Q: What does HSE06 give for GdSb5O12 (R-3m, no. 166)?
A: The theoretical band gap E_g is 4.68 eV.

Task: estimate the HSE06 result for MoB2O6 (C2, no. 5).
Answer: theoretical band gap E_g 4.19 eV

Q: What does HSE06 give for AsInPbCl6 (P312, no. 149)?
A: The theoretical band gap E_g is 2.90 eV.

Q: What does HSEsol give for Sr16BeZn7P16 (P1, no. 1)?
A: The theoretical band gap E_g is 1.40 eV.

Q: What does rMGGAC give for Li3Zn (Fm-3m, no. 225)?
A: The theoretical band gap E_g is 0.00 eV.

Q: What does DD-r²SCANH give for PbZn3S4 (P-43m)?
A: The theoretical band gap E_g is 1.81 eV.

Task: estimate the r²SCAN result for ZrIr6Si4 (P-6m2, no. 187).
Answer: theoretical band gap E_g 0.00 eV

Q: What does r²SCAN+rVV10 give for K2EuGeSe5 (P21/c, no. 14)?
A: The theoretical band gap E_g is 0.28 eV.
Experiment gives K2EuGeSe5 (P21/c) a band gap of 1.84 eV (monoclinic).

Q: What does HSE06 give for Zr2TaSiC4 (P3m1, no. 156) (biaxially strained by -1.5% in the (11-20) plane)?
A: The theoretical band gap E_g is 0.00 eV.

Task: estimate the HSE06 result for K2ZnPo2 (Ibam, no. 72).
Answer: theoretical band gap E_g 2.04 eV

Task: estimate the r²SCAN result for La2GeRuO8 (C2, no. 5).
Answer: theoretical band gap E_g 0.71 eV

Task: estimate the rev-vdW-DF2 result for Pd2Cu2Sn (C2/m, no. 12).
Answer: theoretical band gap E_g 0.00 eV

Task: estimate the DD-r²SCANH with spin-orbit coupling result for WO3 (P212121, no. 19).
Answer: theoretical band gap E_g 3.45 eV
In the lab, WO3 (P21/c) shows a band gap of 2.6 eV (bulk).

Task: estimate the HSE06 result for Rb4Y3PaS8 (R-3m, no. 166).
Answer: theoretical band gap E_g 0.00 eV

Task: estimate the LDA result for InAu2Sb (P21/m, no. 11).
Answer: theoretical band gap E_g 0.00 eV

Task: estimate the HISS result for TiMoN (P31m, no. 157).
Answer: theoretical band gap E_g 0.00 eV